DFT results

| formula | symmetry | case | theory | remark | result | measured |
|---|---|---|---|---|---|---|
| antimony triselenide (Sb2Se3) | R-3c | (01-12) face, Se-terminated, with Sb beneath, from the bulk band edges | r2SCAN+rVV10 | - | surface electron affinity χ 4.38 eV | Sb2Se3 (Pnma): surface electron affinity 4.15 eV |
| TaFe4Al3 | P4/mmm | - | PET-OMat-S (machine-learned potential) | - | lowest optical-branch frequency at the BZ center (negative for an imaginary mode) 91.90 cm^-1 | - |
| FePt2Ni | P4/mmm | biaxial ε∥ = -1.5%, (001) plane | r2SCAN meta-GGA | - | cell volume per atom 13.3 Å3/atom | - |
| Hf2Ni9Ga | P4/mmm | - | r2SCAN meta-GGA | - | d ln M/d ln V 1.62; bulk modulus −V(∂P/∂V) 200 GPa | - |
| akimotoite (MgSiO3) | R-3 | - | r2SCAN meta-GGA | - | highest phonon frequency ω_max 949 cm^-1; highest LO phonon frequency at Γ 949 cm^-1; average phonon frequency ⟨ω⟩ 504 cm^-1; Debye temperature from the mean lattice vibrational frequency 968 K; widest phononic band gap 0 cm^-1; ZPE 93.8 meV/atom | Debye temperature 943 K (ilmenite, from elastic constants, from room-temperature mean sound velocity) |
| Mn4Co2Bi | Cmcm | - | r2SCAN meta-GGA | - | incompressibility 46 GPa | - |
| BaCa2RhIn | P4/mmm | - | r2SCAN meta-GGA | - | d ln M/d ln V 0.69; bulk modulus −V(∂P/∂V) 37.4 GPa | - |
| NbMnB3 | Cmcm | - | r2SCAN meta-GGA | - | avg. Bader charge (Nb) 1.45 e; avg. Bader charge (Mn) 0.71 e; avg. Bader charge (B) -0.72 e | - |
| Sc6Al2N | Fm-3m | - | r2SCAN meta-GGA | - | unscreened Drude plasma frequency ħω_p 2.78 eV; lowest plasmon energy 13.82 eV; plasmonic figure of merit −ε′/ε″ at 633 nm 0.32; solar absorptance αs (opaque) 47 %; VLT (10 nm film) 32 %; mean imaginary part of the interband dielectric function from 800 to 2500 nm 29 | - |
| Ca2MgAl2 | Immm | - | r2SCAN meta-GGA | - | reflectivity at 450 nm 59 %; reflectivity at 550 nm 66 %; reflectivity at 633 nm 70 %; reflectivity at 650 nm 70 % | - |
| PdAu4Zn | C2/m | - | r2SCAN meta-GGA | - | second-order elastic constant C11 190 GPa; second-order elastic constant C12 143 GPa; second-order elastic constant C13 127 GPa; second-order elastic constant C22 177 GPa; second-order elastic constant C23 147 GPa; second-order elastic constant C33 200 GPa | - |
| NbPd2Te3 | P21/m | - | r2SCAN+rVV10 | - | ε″ (interband, 0.5 eV) 25; ε″ (interband, 0.75 eV) 13; ε″ (interband, 1 eV) 15; ε″ (interband, 1.25 eV) 15; ε″ (interband, 1.5 eV) 13; ε″ (interband, 2 eV) 15 | - |
| YBSe3 | P21/c | - | r2SCAN shifted to the HSE06 gap | - | RI (589 nm, ⊥ bc plane) 2.86; real part of the refractive index for E ∥ b at 589 nm 2.86; refractive index along the c axis at 589 nm 3.04 | - |
| Cd2Zn2Te3Se | C2 | electrons | HSE06+SOC | - | thermopower S with 1e+18 carriers/cm³ at 600 K -308 μV/K; thermopower S with 1e+19 carriers/cm³ at 600 K -135 μV/K; thermopower S with 1e+20 carriers/cm³ at 600 K -43 μV/K | - |
| K7NbP4 | Pmn21 | - | r2SCAN+rVV10 | - | electron density-of-states effective mass 6.6 m₀; conduction-band effective DOS at 300 K 4.2e+20 per cm³; energy separation to the next conduction band 0.00 eV; mh* 5.3 m₀; hole density-of-states effective mass 5.9 m₀; 300 K effective density of valence-band states NV 3.6e+20 per cm³ | - |
| C9H16B10O | P-1 | - | r2SCAN+rVV10 | - | hole effective mass along the a axis 2.3 m₀ | - |
| MgTi5S10 | P-1 | - | r2SCAN meta-GGA | - | modulus of elasticity in shear 33.9 GPa; Young's modulus (Y) 83.0 GPa; negative ratio of transverse to axial strain 0.23; ρ 3.11 g/cm³; bulk modulus −V(∂P/∂V) 45.1 GPa; Ranganathan–Ostoja-Starzewski anisotropy index 1.8 | - |
| SrPt3In2 | P6/mmm | - | r2SCAN meta-GGA | - | orbital-resolved DOS at EF for Sr 4d (eV⁻¹ per Sr atom) 0.17; orbital-resolved DOS at EF for Pt 5d (eV⁻¹ per Pt atom) 0.17; orbital-resolved DOS at EF for In 5s (eV⁻¹ per In atom) 0.052; orbital-resolved DOS at EF for In 5p (eV⁻¹ per In atom) 0.29 | - |
| PbGaF5 | I4/m | - | r2SCAN meta-GGA | - | Ga 4p orbital occupancy per atom 0.6; occupied Ga 4p band centre relative to the VBM -3.81 eV; F 2p orbital occupancy per atom 5.6; occupied F 2p band centre relative to the VBM -2.26 eV | - |
| V8Zn | I4/mmm | neutral V vacancy (next to 12 V and 2 Zn), 27-atom cell | r2SCAN meta-GGA | - | density of states N(E) averaged over approximately EF ± 0.4 eV 1.248 states/eV per atom | - |
| Mg3Cd3S5Te | Cm | - | r2SCAN+D3(BJ)-ATM | - | calculated largest gap near EF 1.671 eV; calculated electronic gap between occupied and empty levels 1.671 eV | - |
| BaY2S4 | Pnma | T = 300 K | r2SCAN+rVV10 | - | median phonon group velocity (heat-carrying modes, κ_max direction) 2.0 km s⁻¹; median relaxation time of heat-carrying phonons along the highest-κ direction 8.8 ps | - |
| YCuO2(10-10) on a NaHoS2(0001) substrate | - | - | r2SCAN+rVV10 | - | interface separation energy 0.380 J m-2; shortest nearest-neighbor distance across the interface 2.23 Å; interfacial dipole 0.599 eV | - |
| Sr8InN4 | R-3m | - | r2SCAN meta-GGA | - | cell volume per atom 31.3 Å3/atom | - |
| SrMg5Ga2 | Immm | - | r2SCAN meta-GGA | - | ε″ (interband, 0.5 eV) 32; ε″ (interband, 0.75 eV) 24; ε″ (interband, 1 eV) 21; ε″ (interband, 1.25 eV) 24; ε″ (interband, 1.5 eV) 32; ε″ (interband, 2 eV) 27 | - |
| Al2Ga3N3O3 | Pmm2 | - | r2SCAN meta-GGA | - | E_f -1.62 eV atom⁻¹ | - |
| Sc5Ni4Si6 | Immm | - | DFT (PBEsol) | - | ρ 4.65 g/cm³; decomposition energy (negative if stable) 8 meV/atom; N(EF) 0.28 per eV per atom | - |
| Ce2Ir3Be | R-3m | - | r2SCAN meta-GGA | - | avg. Bader charge (Ce) 1.34 e; avg. Bader charge (Ir) -1.39 e; avg. Bader charge (Be) 1.48 e | - |
| VP4O12 | C2/c | - | r2SCAN+U shifted to the HSE06 gap | - | n(589 nm) at 37° from c 1.74; real part of the refractive index for E ∥ b at 589 nm 1.75; refractive index for 589 nm light polarised at an angle of 10° to the a-axis 2.01 | - |
| TiCoPtAl | R3m | Sc replacing Ti (ScTi), substitution level 1/8 | r2SCAN meta-GGA | doubtful | total spin magnetic moment of the cell 0.127 μB; highest spin magnetic moment among all atomic sites 1.667 μB | - |
| Zr4InB2S | P-6m2 | - | DFT (PBEsol) | - | lowest optical-branch frequency at the BZ center (negative for an imaginary mode) 72.48 cm^-1; phonon-induced electrical resistivity parallel to the basal plane at 300 K 32.85 μΩ·cm; ρph(300 K) along c 325.2 μΩ·cm; electron-phonon interaction constant lambda 0.728; electron mean free path (EMFP) at 300 K 4.110 nm | - |
| SrAs2O6 | P-31m | ion: Mn2+, site: Sr | r2SCAN+U, scaled to measurement | - | r²SCAN+U emission energy Eem of Mn²⁺ 2.56 eV | - |